First-principles data

* cubic HgF2: GGA-PBEsol (remark: doubtful: two programs disagree under PBEsol) mean Grüneisen parameter at 300 K 2.613